## Y2C3Sb (space group C2/m), spin polarisation off
r2SCAN+rVV10 results
calculated density: 5.12 g/cm³
cohesive energy of the solid: 6.34 eV atom⁻¹
density of states at the Fermi energy: 0.259 per eV per atom

## Ga8SbAs7 (space group F-43m)
r²SCAN results
nearest-neighbour Ga–As distance: 2.45 Å
nearest-neighbour Ga–Sb distance: 2.57 Å

## Y2CoIrSi4 (space group Amm2)
r²SCAN results
total DOS at the Fermi energy calculated with SOC: 0.41 per eV per atom
E_coh with spin-orbit coupling: 5.59 eV atom⁻¹

## SrMgAu2Al (space group I-4m2)
r²SCAN results
theoretical band gap with SOC: 0.00 eV

## HgZn7Se8 (space group P3m1)
GGA-PBEsol results
electron effective mass m*: 0.06 m0

## gallium nitride/Ga0.875In0.125N interface grown on GaN(10−10)
HSE06 + SOC results
CBM of the second layer relative to the first layer: -0.308 eV
theoretical band gap E_g of the first layer: 3.22 eV
theoretical band gap E_g of the second layer: 2.77 eV

## CdGa4Sb4Se (space group R3m), selenium-on-antimony antisite defect, Wyckoff position 3a at (0, 0, 0.95), chemical potentials most favourable to the defect
r2SCAN+rVV10 with HSE06 band edges results
defect formation energy with E_F halfway between the VBM and CBM: 0.55 eV

## Ni3Au5 (space group Cmmm)
r²SCAN results
magnetic moment per atom: 0.00 μB per atom

## Ba2Sc2O5 (space group Pbam), absolute temperature 600 K
r²SCAN results
wavenumber below which modes carry 50% of the heat in a polycrystal with 100 nm grains: 74 cm-1
wavenumber below which modes carry 90% of the heat in a polycrystal with 100 nm grains: 365 cm-1

## Sr2Ag4In3Al (space group P-4m2)
r²SCAN results
Im ε_inter at ħω = 0.5 eV: 60
Im ε_inter at ħω = 0.75 eV: 38
Im ε_inter at ħω = 1 eV: 24
Im ε_inter at ħω = 1.25 eV: 18
Im ε_inter at ħω = 1.5 eV: 21
Im ε_inter at ħω = 2 eV: 9.1

## RhSbP (space group P21/c), N on P's site, in the growth that favours it most
r2SCAN with HSE06 band edges results
defect formation energy with E_F halfway between the VBM and CBM: 3.24 eV

## Tl3FeCl5 (space group I422)
r2SCAN+U+rVV10 results
average atomic basin volume of thallium from Bader analysis: 29.2 Å³
average atomic basin volume of iron from Bader analysis: 12.9 Å³
average atomic basin volume of chlorine from Bader analysis: 29.3 Å³

## Pt9ZnSn2 (space group P4/mmm)
r²SCAN results
average imaginary part of the interband relative permittivity (800–2500 nm): 31

## Na2CoGeO4 (space group Pc)
r2SCAN+U results
largest d_33 over all crystal orientations: 18.1 pC/N
largest e_33 over all crystal orientations: 0.93 C/m²
maximum e31,f: 1.09 C/m²
hydrostatic piezoelectric coefficient d_h: 4.3 pC/N
maximum shear piezoelectric coefficient: 26.7 pC/N

## Tl2GeF4 (space group Fmm2)
r²SCAN results
a-axis electron effective mass: 0.28 m0
c-axis electron effective mass: 0.61 m0
b-axis electron effective mass: 2.7 m0

## KNa3Au2As2 (space group Pm)
r²SCAN results
average atomic basin volume of potassium from Bader analysis: 20.1 Å³
average atomic basin volume of sodium from Bader analysis: 10.9 Å³
average atomic basin volume of gold from Bader analysis: 32.0 Å³
average atomic basin volume of arsenic from Bader analysis: 39.1 Å³

## Ta2Nb4C3P3 (space group C2/c)
r²SCAN results
Ta 5d PDOS per atom integrated over occupied states: 3.9
Nb 4d PDOS per atom integrated over occupied states: 4.1
barycentre of the filled part of the Nb 4d band referenced to the Fermi energy: -4.00 eV
C 2p PDOS per atom integrated over occupied states: 3.2
barycentre of the filled part of the C 2p band referenced to the Fermi energy: -4.97 eV
P 3p PDOS per atom integrated over occupied states: 3.6

## LiInZrSe3 (space group Cmcm)
r²SCAN results
formation energy from the elements: -1.22 eV atom⁻¹

## pašavaite (Pd3Pb2Te2)
r2SCAN+rVV10 results
magnetic moment per atom: 0.00 μB per atom

## BaIrO5 (space group P-1)
r2SCAN, by a search for non-collinear orders results
M_tot (noncollinear): 0.00 μB per formula unit

## Pd2InO4 (space group I41/a), neutral Pd vacancy, 28-atom cell, from the pure elements
r2SCAN+SOC results
remark: doubtful: it includes the strain energy of another functional's geometry
E_form: 4.46 eV

## Tb2Ni12As7 (space group P-6)
r²SCAN results
formation energy from the elements: -0.56 eV atom⁻¹

## RbAgCoCl6 (space group C2)
HSE results
theoretical minimum direct energy gap: 1.37 eV

## MgMn3Ni3Rh (space group R-3m)
r²SCAN results
magnetic moment per atom: 1.75 μB per atom